Simulation summary

At the DFT (PBEsol) level, CsCl-type IrAl (-1% isotropic strain within the (001) plane) shows a lowest zone-centre optic mode frequency (negative when imaginary) of 294.3 cm^-1. According to DFT (PBEsol), GeSiC2 [P-4m2] has a lowest zone-centre optic mode frequency (negative when imaginary) of 282.2 cm^-1, a κl,avg (300 K) of 221.3 W/m·K, a phonon thermal conductivity κph in the plane normal to c at 300 K of 240.2 W/m·K, a lattice contribution to the c-axis thermal conductivity at 300 K of 183.5 W/m·K and a mean κ_lat of the monoisotopic crystal at T = 300 K of 340.6 W/m·K. At the DFT (PBEsol) level, HgZnAs [F-43m] shows a lowest zone-centre optic mode frequency (negative when imaginary) of 71.06 cm^-1. According to DFT (PBEsol), K2PbClF6 [Fm-3m] has a lowest zone-centre optic mode frequency (negative when imaginary) of -107.0 cm^-1. According to DFT (PBEsol), WTiGe2Si2 [P4mm] has a lowest zone-centre optic mode frequency (negative when imaginary) of 132.0 cm^-1, a basal-plane ρe-ph at 300 K of 16.19 μΩ·cm, a phonon-induced electrical resistivity in the c direction at 300 K of 24.04 μΩ·cm, an electron-phonon mass enhancement parameter λ of 0.317 and an electron mean free path at 300 K of 9.541 nm. At the DFT (r2SCAN) level, TiTaCu2 [Pmmm] shows a lowest zone-centre optic mode frequency (negative when imaginary) of 115.6 cm^-1. At the DFT (PBEsol) level, ScAl2GaN4 [R-3m] shows a lowest zone-centre optic mode frequency (negative when imaginary) of 126.8 cm^-1, a mean high-frequency relative permittivity of 7.400, a n∞ (orientational average) of 2.720 and a ne − no of -0.050. Experiment gives unstrained ZnS (sphalerite, F-43m) an electronic permittivity of 5.2. Experiment gives unstrained ZnS (wurtzite, P63mc) a size of the birefringence of 0.004 (single crystal, at 1400 nm). Experiment gives unstrained ZnS (β, F-43m) a refractive index of 2.3 (300 K). At the DFT (PBE) level, hexagonal zinc sulfide (uniaxial strain ε = -0.5% along [0001]) shows a lowest zone-centre optic mode frequency (negative when imaginary) of 66.35 cm^-1, a mean high-frequency relative permittivity of 5.843, a n∞ (orientational average) of 2.417 and a ne − no of 0.019. According to DFT (PBEsol), MgZn3O4 [P-4m2] (uniaxial strain ε = +3% along [110]) has a lowest zone-centre optic mode frequency (negative when imaginary) of 102.7 cm^-1. At the DFT (PBEsol) level, RbAgO [P4/nmm] shows a lowest zone-centre optic mode frequency (negative when imaginary) of -67.55 cm^-1. At the MACE-MPA-0 (machine-learned potential) level, ScInN2 [P3m1] shows a lowest zone-centre optic mode frequency (negative when imaginary) of 113.2 cm^-1. At the DFT (r2SCAN) level, niobium carbide (NbC) [P-6m2] (in the NbN lattice) shows a lowest zone-centre optic mode frequency (negative when imaginary) of 536.9 cm^-1.